Calculated properties

* potassium mercury oxide K2HgO2 in #139, free holes: r²SCAN+SOC thermoelectric power at 600 K and a carrier density of 1e+18 cm⁻³ 772 μV K⁻¹, thermoelectric power at 600 K and a carrier density of 1e+19 cm⁻³ 574 μV K⁻¹, thermoelectric power at 600 K and a carrier density of 1e+20 cm⁻³ 377 μV K⁻¹, thermoelectric power at 600 K and a carrier density of 1e+21 cm⁻³ 193 μV K⁻¹
* strontium vanadium oxide SrV2O6 in #162, free holes: HSE06+SOC thermoelectric power at 600 K and a carrier density of 1e+18 cm⁻³ 799 μV K⁻¹, thermoelectric power at 600 K and a carrier density of 1e+19 cm⁻³ 601 μV K⁻¹, thermoelectric power at 600 K and a carrier density of 1e+20 cm⁻³ 405 μV K⁻¹, thermoelectric power at 600 K and a carrier density of 1e+21 cm⁻³ 221 μV K⁻¹
* yttrium zinc nitride YZn3N3 in #194, negative charge carriers (e⁻): r²SCAN+SOC thermoelectric power at 600 K and a carrier density of 1e+18 cm⁻³ -356 μV K⁻¹, thermoelectric power at 600 K and a carrier density of 1e+19 cm⁻³ -174 μV K⁻¹, thermoelectric power at 600 K and a carrier density of 1e+20 cm⁻³ -57 μV K⁻¹
* cesium copper bromide CsCu2Br3 in #63, free holes: r²SCAN+SOC thermoelectric power at 600 K and a carrier density of 1e+18 cm⁻³ 697 μV K⁻¹, thermoelectric power at 600 K and a carrier density of 1e+19 cm⁻³ 499 μV K⁻¹, thermoelectric power at 600 K and a carrier density of 1e+20 cm⁻³ 303 μV K⁻¹, thermoelectric power at 600 K and a carrier density of 1e+21 cm⁻³ 117 μV K⁻¹
* ZnSnSbAs in #9, negative charge carriers (e⁻): HSE06+SOC thermoelectric power at 600 K and a carrier density of 1e+18 cm⁻³ -240 μV K⁻¹, thermoelectric power at 600 K and a carrier density of 1e+19 cm⁻³ -159 μV K⁻¹, thermoelectric power at 600 K and a carrier density of 1e+20 cm⁻³ -122 μV K⁻¹
* hafnium titanium oxide HfTiO4 in #109, free holes: r²SCAN+SOC thermoelectric power at 600 K and a carrier density of 1e+18 cm⁻³ 676 μV K⁻¹, thermoelectric power at 600 K and a carrier density of 1e+19 cm⁻³ 477 μV K⁻¹, thermoelectric power at 600 K and a carrier density of 1e+20 cm⁻³ 282 μV K⁻¹, thermoelectric power at 600 K and a carrier density of 1e+21 cm⁻³ 112 μV K⁻¹
* ZrNiSn half-Heusler, free holes: HSE06+SOC thermoelectric power at 600 K and a carrier density of 1e+18 cm⁻³ 264 μV K⁻¹, thermoelectric power at 600 K and a carrier density of 1e+19 cm⁻³ 476 μV K⁻¹, thermoelectric power at 600 K and a carrier density of 1e+20 cm⁻³ 288 μV K⁻¹, thermoelectric power at 600 K and a carrier density of 1e+21 cm⁻³ 109 μV K⁻¹
* CsB3O5 in #19, negative charge carriers (e⁻): r²SCAN+SOC thermoelectric power at 600 K and a carrier density of 1e+18 cm⁻³ -506 μV K⁻¹, thermoelectric power at 600 K and a carrier density of 1e+19 cm⁻³ -310 μV K⁻¹, thermoelectric power at 600 K and a carrier density of 1e+20 cm⁻³ -134 μV K⁻¹
* scandium gallium oxide Sc3GaO6 in #148, negative charge carriers (e⁻): HSE06+SOC thermoelectric power at 600 K and a carrier density of 1e+18 cm⁻³ -784 μV K⁻¹, thermoelectric power at 600 K and a carrier density of 1e+19 cm⁻³ -586 μV K⁻¹, thermoelectric power at 600 K and a carrier density of 1e+20 cm⁻³ -388 μV K⁻¹, thermoelectric power at 600 K and a carrier density of 1e+21 cm⁻³ -192 μV K⁻¹
* thallium telluride Tl2Te3 in #15, free holes: r²SCAN+SOC (remark: The undoped crystal's own electrons and holes change the coefficient by 10 μV/K or more up to 10¹⁸ per cm³ at 600 K and up to 10¹⁹ at 900 K, and the second set's often at heavier doping and lower temperature too. Those values, of which some even have their sign reversed, hang on the gap, and on giving electrons and holes the same relaxation time. r2SCAN usually makes a gap too narrow. HSE06 gives these bands a gap of 0.68 eV) thermoelectric power at 600 K and a carrier density of 1e+18 cm⁻³ 348 μV K⁻¹, thermoelectric power at 600 K and a carrier density of 1e+19 cm⁻³ 441 μV K⁻¹, thermoelectric power at 600 K and a carrier density of 1e+20 cm⁻³ 260 μV K⁻¹, thermoelectric power at 600 K and a carrier density of 1e+21 cm⁻³ 102 μV K⁻¹
* MgCd3Te4 in P-43m, electrons: r²SCAN+SOC thermoelectric power at 600 K and a carrier density of 1e+18 cm⁻³ -323 μV K⁻¹, thermoelectric power at 600 K and a carrier density of 1e+19 cm⁻³ -146 μV K⁻¹, thermoelectric power at 600 K and a carrier density of 1e+20 cm⁻³ -47 μV K⁻¹
* kieserite-type MgSeO4·H2O, negative charge carriers (e⁻): HSE06+SOC thermoelectric power at 600 K and a carrier density of 1e+18 cm⁻³ -500 μV K⁻¹, thermoelectric power at 600 K and a carrier density of 1e+19 cm⁻³ -305 μV K⁻¹, thermoelectric power at 600 K and a carrier density of 1e+20 cm⁻³ -129 μV K⁻¹
* CaNbO4 in P-1, holes: HSE06+SOC (remark: The holes are so heavy that they may hop rather than move in bands, which the calculation assumes) thermoelectric power at 600 K and a carrier density of 1e+18 cm⁻³ 793 μV K⁻¹, thermoelectric power at 600 K and a carrier density of 1e+19 cm⁻³ 595 μV K⁻¹, thermoelectric power at 600 K and a carrier density of 1e+20 cm⁻³ 396 μV K⁻¹, thermoelectric power at 600 K and a carrier density of 1e+21 cm⁻³ 192 μV K⁻¹
* Ba3In2O5Se in P4/mmm, electrons: r²SCAN+SOC (remark: The undoped crystal's own electrons and holes change the coefficient by 10 μV/K or more up to 10¹⁸ per cm³ at 900 K, and the second set's often at heavier doping and lower temperature too. Those values hang on the gap, and on giving electrons and holes the same relaxation time. r2SCAN usually makes a gap too narrow. HSE06 gives these bands a gap of 1.31 eV) thermoelectric power at 600 K and a carrier density of 1e+18 cm⁻³ -393 μV K⁻¹, thermoelectric power at 600 K and a carrier density of 1e+19 cm⁻³ -204 μV K⁻¹, thermoelectric power at 600 K and a carrier density of 1e+20 cm⁻³ -68 μV K⁻¹
* CaAl12Si4O27 in #147, negative charge carriers (e⁻): r²SCAN+SOC thermoelectric power at 600 K and a carrier density of 1e+18 cm⁻³ -479 μV K⁻¹, thermoelectric power at 600 K and a carrier density of 1e+19 cm⁻³ -284 μV K⁻¹, thermoelectric power at 600 K and a carrier density of 1e+20 cm⁻³ -108 μV K⁻¹
* BiB4O6(OH)3 in #2, free holes: HSE06+SOC thermoelectric power at 600 K and a carrier density of 1e+18 cm⁻³ 731 μV K⁻¹, thermoelectric power at 600 K and a carrier density of 1e+19 cm⁻³ 533 μV K⁻¹, thermoelectric power at 600 K and a carrier density of 1e+20 cm⁻³ 334 μV K⁻¹, thermoelectric power at 600 K and a carrier density of 1e+21 cm⁻³ 135 μV K⁻¹
* Y4Ti3O12 in P-1, electrons: r²SCAN+SOC (remark: The electrons are so heavy that they may hop rather than move in bands, which the calculation assumes) thermoelectric power at 600 K and a carrier density of 1e+18 cm⁻³ -757 μV K⁻¹, thermoelectric power at 600 K and a carrier density of 1e+19 cm⁻³ -559 μV K⁻¹, thermoelectric power at 600 K and a carrier density of 1e+20 cm⁻³ -360 μV K⁻¹, thermoelectric power at 600 K and a carrier density of 1e+21 cm⁻³ -157 μV K⁻¹
* lanthanum magnesium antimonide LaMg3Sb3 in #148, free holes: HSE06+SOC thermoelectric power at 600 K and a carrier density of 1e+18 cm⁻³ 466 μV K⁻¹, thermoelectric power at 600 K and a carrier density of 1e+19 cm⁻³ 276 μV K⁻¹, thermoelectric power at 600 K and a carrier density of 1e+20 cm⁻³ 131 μV K⁻¹, thermoelectric power at 600 K and a carrier density of 1e+21 cm⁻³ 46 μV K⁻¹
* magnesium mercury zinc selenide Mg2HgZn2Se5 in #119, negative charge carriers (e⁻): r²SCAN+SOC thermoelectric power at 600 K and a carrier density of 1e+18 cm⁻³ -350 μV K⁻¹, thermoelectric power at 600 K and a carrier density of 1e+19 cm⁻³ -168 μV K⁻¹, thermoelectric power at 600 K and a carrier density of 1e+20 cm⁻³ -50 μV K⁻¹
* strontium calcium bismuth sulfide Sr2Ca2Bi2S in #139, free holes: r²SCAN+SOC (remark: The undoped crystal's own electrons and holes change the coefficient by 10 μV/K or more up to 10¹⁸ per cm³ at 900 K, and the second set's often at heavier doping and lower temperature too. Those values hang on the gap, and on giving electrons and holes the same relaxation time. r2SCAN usually makes a gap too narrow) thermoelectric power at 600 K and a carrier density of 1e+18 cm⁻³ 471 μV K⁻¹, thermoelectric power at 600 K and a carrier density of 1e+19 cm⁻³ 284 μV K⁻¹, thermoelectric power at 600 K and a carrier density of 1e+20 cm⁻³ 137 μV K⁻¹, thermoelectric power at 600 K and a carrier density of 1e+21 cm⁻³ 31 μV K⁻¹
* La3ONSe2 in C2/m, electrons: r²SCAN+SOC thermoelectric power at 600 K and a carrier density of 1e+18 cm⁻³ -634 μV K⁻¹, thermoelectric power at 600 K and a carrier density of 1e+19 cm⁻³ -437 μV K⁻¹, thermoelectric power at 600 K and a carrier density of 1e+20 cm⁻³ -250 μV K⁻¹, thermoelectric power at 600 K and a carrier density of 1e+21 cm⁻³ -106 μV K⁻¹
* Bi(SeO3)Cl in #19, free holes: r²SCAN+SOC (remark: The holes are so heavy that they may hop rather than move in bands, which the calculation assumes) thermoelectric power at 600 K and a carrier density of 1e+18 cm⁻³ 806 μV K⁻¹, thermoelectric power at 600 K and a carrier density of 1e+19 cm⁻³ 608 μV K⁻¹, thermoelectric power at 600 K and a carrier density of 1e+20 cm⁻³ 409 μV K⁻¹, thermoelectric power at 600 K and a carrier density of 1e+21 cm⁻³ 210 μV K⁻¹
* barium cerium oxide BaCeO3 in #74, free holes: r²SCAN+SOC thermoelectric power at 600 K and a carrier density of 1e+18 cm⁻³ 696 μV K⁻¹, thermoelectric power at 600 K and a carrier density of 1e+19 cm⁻³ 499 μV K⁻¹, thermoelectric power at 600 K and a carrier density of 1e+20 cm⁻³ 311 μV K⁻¹, thermoelectric power at 600 K and a carrier density of 1e+21 cm⁻³ 162 μV K⁻¹
* bismuth gallium oxide BiGaO3 in #54, negative charge carriers (e⁻): r²SCAN+SOC thermoelectric power at 600 K and a carrier density of 1e+18 cm⁻³ -462 μV K⁻¹, thermoelectric power at 600 K and a carrier density of 1e+19 cm⁻³ -268 μV K⁻¹, thermoelectric power at 600 K and a carrier density of 1e+20 cm⁻³ -104 μV K⁻¹
* lithium indium oxide LiInO2 in #141, negative charge carriers (e⁻): HSE06+SOC thermoelectric power at 600 K and a carrier density of 1e+18 cm⁻³ -431 μV K⁻¹, thermoelectric power at 600 K and a carrier density of 1e+19 cm⁻³ -238 μV K⁻¹, thermoelectric power at 600 K and a carrier density of 1e+20 cm⁻³ -84 μV K⁻¹
* omeiite (OsAs2) in #58, negative charge carriers (e⁻): HSE06+SOC thermoelectric power at 600 K and a carrier density of 1e+18 cm⁻³ -636 μV K⁻¹, thermoelectric power at 600 K and a carrier density of 1e+19 cm⁻³ -439 μV K⁻¹, thermoelectric power at 600 K and a carrier density of 1e+20 cm⁻³ -250 μV K⁻¹, thermoelectric power at 600 K and a carrier density of 1e+21 cm⁻³ -115 μV K⁻¹
* C7H5NO5Sr in #2, free holes: r²SCAN+SOC (remark: The holes are so heavy that they may hop rather than move in bands, which the calculation assumes) thermoelectric power at 600 K and a carrier density of 1e+18 cm⁻³ 781 μV K⁻¹, thermoelectric power at 600 K and a carrier density of 1e+19 cm⁻³ 582 μV K⁻¹, thermoelectric power at 600 K and a carrier density of 1e+20 cm⁻³ 384 μV K⁻¹, thermoelectric power at 600 K and a carrier density of 1e+21 cm⁻³ 186 μV K⁻¹
* strontium tin oxide Sr4SnO6 in #167, negative charge carriers (e⁻): HSE06+SOC thermoelectric power at 600 K and a carrier density of 1e+18 cm⁻³ -451 μV K⁻¹, thermoelectric power at 600 K and a carrier density of 1e+19 cm⁻³ -257 μV K⁻¹, thermoelectric power at 600 K and a carrier density of 1e+20 cm⁻³ -96 μV K⁻¹
* WTeO6 in R-3, holes: r²SCAN+SOC thermoelectric power at 600 K and a carrier density of 1e+18 cm⁻³ 809 μV K⁻¹, thermoelectric power at 600 K and a carrier density of 1e+19 cm⁻³ 611 μV K⁻¹, thermoelectric power at 600 K and a carrier density of 1e+20 cm⁻³ 412 μV K⁻¹, thermoelectric power at 600 K and a carrier density of 1e+21 cm⁻³ 217 μV K⁻¹
* Ba2PCl in #166, free holes: HSE06+SOC thermoelectric power at 600 K and a carrier density of 1e+18 cm⁻³ 818 μV K⁻¹, thermoelectric power at 600 K and a carrier density of 1e+19 cm⁻³ 620 μV K⁻¹, thermoelectric power at 600 K and a carrier density of 1e+20 cm⁻³ 422 μV K⁻¹, thermoelectric power at 600 K and a carrier density of 1e+21 cm⁻³ 226 μV K⁻¹
* Zn4Si2O7(OH)2·H2O in #44, free holes: r²SCAN+SOC thermoelectric power at 600 K and a carrier density of 1e+18 cm⁻³ 807 μV K⁻¹, thermoelectric power at 600 K and a carrier density of 1e+19 cm⁻³ 609 μV K⁻¹, thermoelectric power at 600 K and a carrier density of 1e+20 cm⁻³ 411 μV K⁻¹, thermoelectric power at 600 K and a carrier density of 1e+21 cm⁻³ 214 μV K⁻¹
* SrYCuTe2S in #63, negative charge carriers (e⁻): HSE06+SOC thermoelectric power at 600 K and a carrier density of 1e+18 cm⁻³ -482 μV K⁻¹, thermoelectric power at 600 K and a carrier density of 1e+19 cm⁻³ -287 μV K⁻¹, thermoelectric power at 600 K and a carrier density of 1e+20 cm⁻³ -116 μV K⁻¹